DFT results

| Crystal | Space group | Case | Theory | Remark | Result |
|---|---|---|---|---|---|
| Mo2YKO8 | Pbcn | - | r²SCAN shifted to the HSE06 gap | - | refractive index extrapolated to infinite wavelength 1.94; high-frequency dielectric constant ε_∞ 3.77; 589 nm refractive index 1.99; static electronic birefringence 0.018; 589 nm birefringence 0.016; Abbe no. 30 |
| Y4La | R-3m | - | r2SCAN | - | density 4.79 g/cm³ |
| MnHf(AsO4)2 | I-4m2 | at 300 K | r²SCAN+U | - | median mean free path of heat-carrying phonons 27 nm; median group velocity of heat-carrying phonons 3.1 km/s; τ_median of heat-conducting phonons 8.7 ps |
| yttrium calcium oxyborate | Cm | - | r2SCAN | - | ratio of bulk to shear moduli (K/G) 2.43; v_l 7.17 km/s; shear wave velocity 3.70 km/s; mean sound velocity v_m 4.14 km/s; Debye temperature θ_D 533 K; glass limit of κ_lat 1.5 W/m-K |
| Tl impurity in Cu at T = 550 K | - | - | r2SCAN | - | free energy of solute segregation to grain boundaries -0.726 eV; segregation energy at the most favorable site -1.13 eV; volume change per solute atom 12.2 Å³ |
| bismuth telluride | C2/m | tellurium on the bismuth site, site 4i at 0.23 0 0.69, in the growth that favours it most | r²SCAN+rVV10 with HSE06 band edges | - | energy of formation for net charge +1 with the electron chemical potential at the VBM 0.06 eV; energy of formation for net charge 0 with the electron chemical potential at the VBM 0.59 eV; energy of formation for net charge -1 with the electron chemical potential at the VBM 1.15 eV |
| AuRhAg2 | Cmmm | - | LDA | - | DOS near E_F (about ±0.4 eV) 0.862 states/eV per atom; spin polarization around the Fermi energy -14.02 %; largest atomic spin magnetic moment 0.417 μB |
| RhTl2NaCl6 | Fm-3m | - | r²SCAN+rVV10 | - | hull distance 27 meV per atom; crystal binding energy relative to isolated atoms 3.24 eV/atom; density 5.04 g/cm³; energy of formation including the spin-orbit interaction -1.250 eV/atom |
| SnGa2MgN4 | Pmn2_1 | - | r2SCAN | - | bulk modulus B_0 162 GPa |
| Ni2IrZn | Pmm2 | - | r2SCAN | - | resistivity × MFP, worst axis 10.4 ×10⁻¹⁶ Ω m²; current spin polarisation P 0.0 % |
| NaCl-type yttrium monosulfide | - | S–Y antisite pair, charge: 0 | r2SCAN | ends as another defect, in which an exchanged atom lies far from the site that it was given | antisite pair formation energy (nearby sites) 10.41 eV |
| LaScAl2O6 | P-3m1 | - | evGW0+BSE | doubtful | electron–hole binding energy of the lowest direct excitonic state 0.752 eV; energy of the lowest optically active exciton 5.013 eV; strong optical absorption onset E_onset at 10 μm⁻¹ 4.942 eV; reflectivity R(λ = 589 nm) 10.70 %; 589 nm refractive index 1.972 |
| PtCsO3 | P6_3/mmc | - | r2SCAN | - | magnitude of the spin contribution to the platinum magnetic moment in the presence of SOC 0.00 μB; magnitude of the spin contribution to the oxygen magnetic moment in the presence of SOC 0.03 μB |
| WPt6Au | P4/mmm | Ga substituting for Au, 1 in 4 | PBEsol | - | substitution energy -1.6 eV |
| SbPSe3 | Pnma | - | r²SCAN+rVV10 shifted to the HSE06 gap | - | index of refraction along a at a wavelength of 589 nm 4.69; refractive index along the b axis at 589 nm 5.89; n_c(589 nm) 4.70 |
| Ra2OIF | C2/m | - | r²SCAN+rVV10 | - | unsigned quadrupole coupling constant (QCC) of I 62.4 MHz; highest pure quadrupole resonance frequency of iodine 16.8 MHz; electric field gradient V_zz at F 0.71 ×10²¹ V/m²; η_Q(F) 0.94 |